compound, symmetry, system, method, average isomer shift relative to InSb [mm/s]
Hf3Ba8Sb4O24, "I4/mmm, #139", recoil-free γ-ray resonance absorption by antimony-121, r2SCAN meta-GGA, 7.68
Fe3CrSb2(PO4)6, R3, 121Sb Mössbauer spectrum, r2SCAN meta-GGA, -8.26
RbSb, "P2_1/c, #14", recoil-free γ-ray resonance absorption by antimony-121, r2SCAN+rVV10, -0.42
MgCuBa2Sb2F14, "P-1, #2", recoil-free γ-ray resonance absorption by antimony-121, r2SCAN meta-GGA, -8.99